When ZrV2O6 (C2/m, #12) is calculated with r2SCAN+U, the volume of the unit cell is 194.4 Å³, the number of atoms in the cell is 18 and the volume per atom is 10.80 Å³.
When Ge2SeS2 (Cc, #9) is calculated with PBEsol (remark: doubtful: a reported test of magnetic order or of stability may not show what is said of it), the volume of the unit cell is 588.8 Å³, the number of atoms in the cell is 20 and the volume per atom is 29.44 Å³.